Calculated properties

- Hf3TiO8 (space group C222): PET-OMat-S (machine-learned potential) volume of the conventional unit cell 325.0 Å³, number of formula units Z 2
- Nb3CoC3 (space group P4/mmm): r2SCAN volume of the conventional unit cell (7 atoms) 79.94 Å³
- FrYSe2 (space group R-3m): HISS volume of the conventional unit cell (hexagonal axes, Z = 3) 397.2 Å³
- Al4SnGeTe2 (space group I-4): HSE06 volume of the conventional unit cell (16 atoms) 456.1 Å³, volume per atom 28.50 Å³
- YZr2Ta3W4 (space group P4/mmm): r2SCAN volume of the conventional unit cell 197.5 Å³, number of atoms in the cell 10
- Ga3N2O2F11 (space group C2/m): r2SCAN+rVV10 volume of the conventional unit cell (36 atoms) 451.4 Å³, volume per atom 12.54 Å³
- Al2PN (space group P-4m2): r2SCAN volume of the conventional unit cell 59.20 Å³, number of formula units Z 1
- BaCaS2 (space group P63/mmc): N12 volume of the conventional unit cell 211.9 Å³, number of formula units Z 2, volume per atom 26.49 Å³
- Nd3AgSiS7 (space group P63): r2SCAN volume of the conventional unit cell 531.4 Å³, number of formula units Z 2
- Y4P2Se3 (space group P-6m2): PBE volume of the conventional unit cell 243.1 Å³, number of formula units Z 1, volume per atom 27.02 Å³
- RbHI2 (space group I4/mcm): HSE06 volume of the conventional unit cell (Z = 4) 632.2 Å³
- Ba4Au3Zn (space group Pmm2): PBEsol volume of the conventional unit cell 262.7 Å³, number of atoms in the cell 8, volume per atom 32.83 Å³